First-principles data

## monoclinic MgZn2S3 [Cc]
r²SCAN results
bulk modulus: 72 GPa

## rhombohedral LaYGeS [R3m]
r2SCAN+rVV10 results
occupation n_5d per La atom: 2.0
occupation n_4f per La atom: 0.2
lanthanum 4f band centre (filled states only, Fermi level at zero): -1.60 eV
occupation n_4d per Y atom: 1.9
occupation n_4s per Ge atom: 1.4
germanium 4s band centre (filled states only, Fermi level at zero): -7.47 eV

## hexagonal La2Os2Cl [P6_3/mmc]
r2SCAN+rVV10 results
small-sphere absorption in water over the 400–700 nm range: 13 μm²/μm³
small-sphere absorption in water over the 700–1350 nm range: 6.8 μm²/μm³

## triclinic Cs3MnO3 [P-1]
r2SCAN + SOC results
magnetic anisotropy energy density: 0.63 MJ/m³
magnetocrystalline anisotropy (MCA): 0.65 meV per magnetic atom

## Sc2FePt3Si4 [P-4m2]
r²SCAN results
relative change in magnetic moment per unit volumetric strain, (dM/M)/(dV/V): 2.01
inverse volume compressibility: 155 GPa

## tetragonal Ti5ZnIn2 [I4/mmm]
r²SCAN results
occupation n_5p per In atom: 2.5
indium 5p band centre (filled states only, Fermi level at zero): -3.28 eV

## monoclinic ordered Rb0.5Li0.5NdMo2O8 [C2/c]
r²SCAN results
m_e* along b: 8.0 m0
electron effective mass in a direction tilted 3 degrees from the a axis: 16 m0

## tetragonal ordered AgGa0.5Al0.5Te2 [I-4], temperature: 300
HSE results
lattice thermal conductivity (LTC) along the highest-LTC direction, HSE06-BTE, 300 K: 2.03 W m⁻¹ K⁻¹
mean phonon thermal conductivity κ_ph at 300 K for isotopically pure material (Boltzmann transport, HSE06): 2.01 W m⁻¹ K⁻¹
four-phonon scattering rate normalized to the total rate for heat-carrying phonons at 300 K (BTE at the HSE06 level): 21.6 %
phonon MFP at 50% of cumulative κ_L at 300 K from the HSE06 Boltzmann transport equation: 98.5 nm
aa component of the lattice thermal conductivity tensor at 300 K (phonon Boltzmann equation, DFT-HSE06): 2.03 W m⁻¹ K⁻¹
bb component of the lattice thermal conductivity tensor at 300 K (BTE with HSE06 force constants): 2.03 W m⁻¹ K⁻¹

## a-Zr-Hf-Al-O-N (cation ratio Zr:Hf:Al = 40:39:21, N/(N+O) = 0.07)
r2SCAN+rVV10 results
remark: a learned potential made the glass
minimum thermal conductivity κ_min at 300 K from the Cahill model: 1.0 W m⁻¹ K⁻¹
Cahill-Pohl lower limit to the thermal conductivity at high T: 1.2 W m⁻¹ K⁻¹
longitudinal speed of sound: 5.53 km/s
v_T: 2.78 km/s

## orthorhombic Ni5Zn3 [Cmmm]
the RPA on formation and cohesion (on r2SCAN's orbitals) results
RPA cohesive energy: 3.26 eV/atom
RPA formation energy: -0.181 eV/atom

## tetragonal Mg3Pt12Bi [P4/mmm], Pt-site Ag (Ag_Pt) (site 3 of 5), 1/24 substitution
GGA-PBEsol results
average DOS within approximately ±0.4 eV of the Fermi level: 0.627 states/eV per atom

## BaNi(SeO3)2 [Pnma]
r2SCAN+U results
zz component of the Ba electric-field-gradient tensor in its principal axis system: 13.4 ×10²¹ V/m²
Ba-site field-gradient asymmetry parameter: 0.17
abs(C_Q) for Ba: 76.4 MHz
Ba NQR frequency ν_NQR (highest line): 38.4 MHz
zz component of the Ni electric-field-gradient tensor in its principal axis system: -0.90 ×10²¹ V/m²
Ni-site field-gradient asymmetry parameter: 0.47

## a-NbTiOx (Nb:Ti = 69:31)
r2SCAN+rVV10 results
remark: a learned potential made the glass; this method failed its lab check; its conductivities tend to be low
κ_AF(600 K): 1.00 W m⁻¹ K⁻¹

## Ca2AgUS5 [Cmc21]
r²SCAN results
zz component of the Ag electric-field-gradient tensor in its principal axis system: -9.79 ×10²¹ V/m²
Ag-site field-gradient asymmetry parameter: 0.69

## orthorhombic (NO2)8(PBrF5)(PF6)7 [Amm2]
HSE06+D3 results
calculated band gap with SOC: 2.75 eV
D_calc: 2.52 g/cm^3
energy relative to the most stable decomposition products: 28 meV/atom

## chalcopyrite CdSiSb2, free holes
r2SCAN + SOC results
remark: The undoped crystal's own electrons and holes change the coefficient by 10 μV/K or more up to 10¹⁹ per cm³ at 900 K, and the second set's often at heavier doping and lower temperature too. Those values hang on the gap, and on giving electrons and holes the same relaxation time. r2SCAN usually makes a gap too narrow. HSE06 gives these bands a gap of 0.84 eV
thermoelectric power at 300 K and a carrier density of 1e+18 cm⁻³: 307 μV K⁻¹
thermoelectric power at 300 K and a carrier density of 1e+19 cm⁻³: 158 μV K⁻¹
thermoelectric power at 300 K and a carrier density of 1e+20 cm⁻³: 76 μV K⁻¹
thermoelectric power at 300 K and a carrier density of 1e+21 cm⁻³: 29 μV K⁻¹

## orthorhombic TiSn2O6 [Cmmm], ion: Cu, by: interstitial, directions: 1
r2SCAN (on a learned potential's structures, which DFT didn't relax again where its forces were small, with any size correction from that potential's own relaxations) results
copper interstitial migration energy along the most favorable pathway: 0.354 eV

## amorphous Si oxynitride with 90% N
r2SCAN+rVV10 results
remark: a learned potential made the glass
minimum thermal conductivity κ_min at 300 K from the Cahill model: 1.6 W m⁻¹ K⁻¹
Cahill-Pohl lower limit to the thermal conductivity at high T: 2.4 W m⁻¹ K⁻¹
longitudinal speed of sound: 10.0 km/s
v_T: 5.74 km/s

## SrSc2F8 [C2/m], Sc on Sr's site
r2SCAN with HSE06 band edges results
remark: further charges may be stable
number of singly occupied orbitals in the +1 charge state: 0.00
number of singly occupied orbitals in the 0 charge state: 1

## trigonal ordered Ga0.625In0.375As [P3m1]
GGA-PBEsol results
volume: 25 Å³ per atom

## YSc3C2Te2 [P3m1]
r²SCAN results
bulk modulus: 102 GPa

## a-W–Al–Ir–N (41 at.% W, 13 at.% Al, 13 at.% Ir and 33 at.% N)
r²SCAN results
remark: a learned potential made the glass; not converged
thermopower S at T = 300 K: 1.9 μV K⁻¹

## Sr2ZnAl6 [C2/m], on the lattice of Ca2ZnAl6
HISS results
calculated energy band gap: 0.0 eV

## tetragonal RhAg4Zn5 [P4/mmm]
r²SCAN results
volume: 15 Å³ per atom